DFT results

Task: estimate the r2SCAN+rVV10 result for a hexagonal LaSeF(0001)/cubic PbSe(111) junction.
Answer: work of interfacial separation 1.17 J m⁻², shortest nearest-neighbour distance across the interface 2.50 Å and interface dipole Δ -0.770 eV

Task: estimate the r2SCAN shifted to the HSE06 gap with spin–orbit coupling result for protactinium pentoxide in C2/c, monoclinic.
Answer: long-wavelength refractive index 1.99, optical permittivity ε_opt 3.97, refractive index at 589 nm 2.03, static electronic birefringence 0.109, optical anisotropy Δn (589 nm) 0.113 and constringence 35

Task: estimate the r2SCAN shifted to the HSE06 gap result for NaTmP2O7 in C2, monoclinic (remark: 4f levels left out).
Answer: absorption threshold for vertical transitions at α = 1 μm⁻¹ 8.09 eV, theoretical E_onset − Eg 0.74 eV, absorption threshold for vertical transitions at α = 10 μm⁻¹ 8.73 eV, α_direct at λ = 589 nm 0.00 per μm and ideal PCE at 0.5 μm absorber thickness (direct transitions only) 0.0 %

Task: estimate the HSE06 hybrid DFT result for Cs2SnCl2I2 in I4/mmm, tetragonal (+0.8% biaxial strain in the (100) plane).
Answer: lowest optical phonon frequency at Γ (imaginary shown as negative) -89.25 cm-1

Task: estimate the r2SCAN with spin–orbit coupling result for VCr4Al in P4/mmm, tetragonal.
Answer: magnetocrystalline anisotropy K 0.16 MJ/m³, anisotropy energy E_ani 0.016 meV per magnetic atom, μ₀H_a 1.0 T, hardness parameter κ 1.12, theoretical limit of the magnetic energy product (BH)_max 31 kJ/m³ and spin magnetisation 0.40 T

Q: What does r2SCAN+U give for NaCr(CO3)2 in R-3, rhombohedral?
A: The magnetization M is 0.30 μB/atom.

Task: estimate the r2SCAN meta-GGA result for Sc3ZnC in Pm-3m, cubic.
Answer: principal component of the electric field gradient at the scandium site -11.0 ×10²¹ V/m², scandium electric field gradient (EFG) asymmetry parameter 0.00, absolute value of eQV_zz/h at the scandium nucleus 58.4 MHz, maximum scandium nuclear quadrupole resonance (NQR) frequency 12.5 MHz, principal component of the electric field gradient at the zinc site 0.00 ×10²¹ V/m² and principal component of the electric field gradient at the carbon site 0.00 ×10²¹ V/m²

Task: estimate the r2SCAN meta-GGA result for defect chalcopyrite ZnGa2Se4 in I-4 (at 300 K).
Answer: a-axis lattice thermal conductivity 7.8 W/m-K, κ_lat (b axis) 7.8 W/m-K and κ_lat (c axis) 11 W/m-K

Task: estimate the r2SCAN meta-GGA result for Ba2CrN3 in P-1, triclinic (at 300 K).
Answer: phonon thermal conductivity (κph) 3.0 W/m-K, lattice contribution to thermal conductivity in the isotopically pure limit 3.0 W/m-K, polycrystalline lattice thermal conductivity (100 nm grain size) 2.0 W/m-K, phononic thermal diffusivity 1.6 mm²/s, volumetric heat capacity at constant volume 1.83 MJ/(m³ K) and mode-heat-capacity-weighted average anharmonic linewidth as a percentage of frequency 2.1

Q: What does PET-OMat-S (machine-learned potential) give for Nb3Sc2Zn in P4/mmm, tetragonal (on the lattice of Zr3Sc2Zn) (remark: without LO-TO splitting)?
A: The highest Γ-point phonon frequency is 173 cm-1.

Q: What does r2SCAN meta-GGA give for V6CoSn in Pm-3, cubic?
A: The average volume per atom is 13.8 Å3/atom.

Q: What does HSE06 hybrid DFT give for a vacant O site (VO) in wurtzite beryllium oxide (remark: some electrons of v_O(-4) may be the host's own; v_O(-4) has rearranged away from the named sites; v_O(-4) may not be converged; the host may rearrange around v_O(-4))?
A: The metastable (3-/4-) thermodynamic transition level above the valence band edge is 8.74 eV and the metastable (3-/4-) thermodynamic transition level below the conduction band edge is 0.84 eV.

Q: What does r2SCAN meta-GGA give for Sc3GaO6 in Ia-3, cubic?
A: The average volume per atom is 11.4 Å3/atom.

Q: What does r2SCAN+rVV10 give for an orthorhombic CaBr2(100)/hexagonal MoS2(0001) junction?
A: The work of interfacial separation is 0.13 J m⁻², the shortest nearest-neighbour distance across the interface is 3.43 Å and the interface dipole Δ is 0.11 eV.

Task: estimate the r2SCAN meta-GGA result for Sc5NiPd4 in P4/mmm, tetragonal.
Answer: modulus of rigidity 42.5 GPa, elastic modulus (E) 114 GPa, negative ratio of transverse to axial strain 0.34, calculated density 6.76 g/cm³, incompressibility K 120 GPa and AU 0.03

Q: What does HSE06 with spin–orbit coupling give for conduction-band electrons in NbRhSn in F-43m, cubic?
A: The absolute Seebeck coefficient S(T = 300 K) at doping level N = 1e+18 cm⁻³ is -437 μV K⁻¹, the absolute Seebeck coefficient S(T = 300 K) at doping level N = 1e+19 cm⁻³ is -245 μV K⁻¹, the absolute Seebeck coefficient S(T = 300 K) at doping level N = 1e+20 cm⁻³ is -90 μV K⁻¹ and the absolute Seebeck coefficient S(T = 300 K) at doping level N = 1e+21 cm⁻³ is -30 μV K⁻¹.

Q: What does r2SCAN meta-GGA give for RbNaCeO3 in P21/m, monoclinic?
A: The formation energy is -2.56 eV per atom.

Task: estimate the r2SCAN+rVV10 result for CsAg2InCl6 in R3.
Answer: formation energy -1.31 eV per atom

Q: What does r2SCAN meta-GGA give for Sr2YTcO6 in P21/c, monoclinic?
A: The μ_0M_s is 0.17 T.

Q: What does r2SCAN+rVV10 give for a fcc Au(110)/cubic FeCo(110) junction?
A: The work of interfacial separation is 3.30 J m⁻², the shortest nearest-neighbour distance across the interface is 2.58 Å and the work function of Au minus that of FeCo is 0.06 eV.

Task: estimate the r2SCAN meta-GGA result for Mg2Ni2Cu in P4/mbm, tetragonal.
Answer: Ni-3d N(EF) per eV per Ni atom 0.28 and Cu-3d N(EF) per eV per Cu atom 0.064

Task: estimate the r2SCAN meta-GGA result for Ti2GaB2 in Cmmm, orthorhombic.
Answer: imaginary dielectric function ε2 (interband only) at 0.5 eV 38, imaginary dielectric function ε2 (interband only) at 0.75 eV 32, imaginary dielectric function ε2 (interband only) at 1 eV 32, imaginary dielectric function ε2 (interband only) at 1.25 eV 29, imaginary dielectric function ε2 (interband only) at 1.5 eV 22 and imaginary dielectric function ε2 (interband only) at 2 eV 18

Task: estimate the r2SCAN meta-GGA result for Pd14GaSn in P4/mmm.
Answer: unscreened Drude plasma frequency ħω_p 4.73 eV, minimum unscreened plasma energy over polarizations 4.45 eV, localised surface plasmon Q factor (−ε1/ε2) for 633 nm light 0.64, total solar absorptance of an opaque surface 31 %, visible transmittance T_vis at a film thickness of 10 nm 25 % and energy width ΔE of the hyperbolic window 0.00 eV

Task: estimate the r2SCAN meta-GGA result for Sr2CaAu6 in P6/mmm, hexagonal.
Answer: principal component of the electric field gradient at the strontium site 0.51 ×10²¹ V/m², strontium electric field gradient (EFG) asymmetry parameter 0.00, absolute value of eQV_zz/h at the strontium nucleus 3.74 MHz, maximum strontium nuclear quadrupole resonance (NQR) frequency 0.624 MHz, principal component of the electric field gradient at the calcium site -0.29 ×10²¹ V/m² and calcium electric field gradient (EFG) asymmetry parameter 0.00

Task: estimate the r2SCAN meta-GGA result for LaYZn2Ge2 in P63/mmc, hexagonal.
Answer: principal component of the electric field gradient at the lanthanum site 0.95 ×10²¹ V/m², lanthanum electric field gradient (EFG) asymmetry parameter 0.00, absolute value of eQV_zz/h at the lanthanum nucleus 4.72 MHz, maximum lanthanum nuclear quadrupole resonance (NQR) frequency 1.01 MHz, principal component of the electric field gradient at the yttrium site 2.15 ×10²¹ V/m² and yttrium electric field gradient (EFG) asymmetry parameter 0.00

Task: estimate the r2SCAN+rVV10 result for the (0001) surface of BaCa2P2 in P-3m1 (ending in Ca over P).
Answer: mean tensile surface stress (τ11 + τ22)/2 1.4 N/m

Task: estimate the r2SCAN meta-GGA result for Zn-site Ga (GaZn) in Ca2Rh3Zn in R-3m, rhombohedral (1 in 4).
Answer: energy of substitution -0.79 eV

Q: What does DFT-LDA give for Sn6Si3C in I-4m2, tetragonal (remark: doubtful)?
A: The near-Fermi-level density of states (DOS, window half-width ≈ 0.2 eV) is 0.194 states/eV per atom.

Task: estimate the r2SCAN with HSE06 band edges result for Sr-site La (LaSr) in BaSr2O3 in Immm, orthorhombic (in the growth that favours it most).
Answer: formation energy for EF in the middle of the band gap -1.45 eV

Q: What does SG4 give for CaMnRhP2 in I-4m2, tetragonal?
A: The average volume per atom is 14.9 Å3/atom.

Q: What does r2SCAN meta-GGA give for Zr3Ni4Al2 in C2/m, monoclinic?
A: The real part of the dielectric function at 633 nm is -2.8 and the absorptive part ε2 of the complex permittivity for 633 nm light is 20.

Task: estimate the r2SCAN+rVV10 result for VWTe4 in Cm, monoclinic.
Answer: elastic modulus c44 41.3 GPa, elastic modulus c55 17.8 GPa, elastic modulus c66 33.2 GPa, elastic modulus c15 0.5 GPa, elastic modulus c25 -2.1 GPa and elastic modulus c35 -33.4 GPa